HSE06 hybrid DFT gives an Al–Al defect pair (AlZn–AlGa) in monoclinic IGZO (InGaZnO$_4$) (space group P2/m) (ordered alloy phase) a binding energy ((Al$_{\mathrm{Ga}}$–Al$_{\mathrm{Zn}}$)$^{•}$ from Al$_{\mathrm{Ga}}^{×}$ + Al$_{\mathrm{Zn}}^{•}$, positive = bound) of 0.00 eV. r²SCAN+rVV10 with HSE06 band edges predicts that Mg at the Al position (MgAl) in orthorhombic strontium aluminum selenide (SrAl$_2$Se$_4$) (space group Cccm) has a zero-phonon line energy E$_{ZPL}$ for capture of an electron by the defect with charge 0 of 3.32 eV, a Franck–Condon relaxation energy on electron trapping by the 0 charge state of 0.69 eV, an avg. phonon energy (e⁻ capture at q = 0) of 25 meV, a Huang–Rhys factor (lower bound) for electron capture in the 0 charge state of 27.5, a classical ΔE$_b$ for nonradiative electron capture at charge 0 of 2.49 eV and a PL peak position for radiative electron capture by the 0 charge state of 2.63 eV. LAK predicts that Sc4InAl (space group Amm2) has a calculated band gap of 0.0 eV. HSE06+D3 gives a sheet of trigonal cadmium iodide (CdI$_2$) (space group P-3m1) (4 layers thick) an energy of cleavage of 0.1 J m-2. the study of a defect in HSE06 (with r²SCAN's lattice and size correction) predicts that Sb at the Te position (SbTe) in monoclinic Bi$_2$W$_3$O$_{16}$Te$_2$ (space group C2/c) has an E$_C$ − E$_D$ (HSE06) of 2.89 eV, an acceptor transition level of the defect above the valence band maximum (HSE06) of 1.44 eV and a deepest defect level from the nearest band edge (HSE06) of 1.44 eV. r²SCAN+rVV10 predicts that YO(OH) (space group P21/m) has a calculated band gap of 4.7 eV. r2SCAN meta-GGA predicts that monoclinic strontium palladium oxide (Sr$_7$Pd$_4$O$_{15}$) (space group Pc) has a 46 component of the elastic stiffness tensor in Voigt notation of 4.8 GPa. r²SCAN with HSE06 band edges gives Nd on Mg's site in karrooite (MgTi2O5) (space group Cmcm) (in the growth that favours it most) (remark: further charges may be stable) a formation energy (charge +1, Fermi level at VBM) of -1.61 eV. HSE06 hybrid DFT gives monoclinic SnMgP$_2$O$_8$ (space group C2/m) (+1% biaxial strain parallel to (010), zero out-of-plane strain) a calculated lowest direct band-gap energy E$_{dir}$ of 4.947 eV. r2SCAN meta-GGA gives a dilute Ir solute in monoclinic nickel palladium silicide (Ni$_3$PdSi$_4$) (space group P2$_1$/m) (remark: it replaces Pd) a solution energy at the solubility limit of -0.18 eV and a volume change of -1.0 Å³ per solute atom. HSE06 hybrid DFT predicts that a Ga-site vacancy (VGa) in orthorhombic GaMg$_2$PN$_4$ (space group Pmn2$_1$) has a transition level ε(3+/2+) measured from the VBM of 0.29 eV, a transition level ε(3+/2+) measured down from the CBM of 3.76 eV, a transition level ε(-/2-) measured from the VBM of 1.47 eV, a transition level ε(-/2-) measured down from the CBM of 2.58 eV, a transition level ε(2-/3-) measured from the VBM of 2.20 eV and a transition level ε(2-/3-) measured down from the CBM of 1.85 eV. r2SCAN meta-GGA predicts that tetragonal barium bismuth niobate (BaBi$_2$Nb$_2$O$_9$) (space group I4/mmm) has a total magnetic moment per atom of 0.0 μB/atom.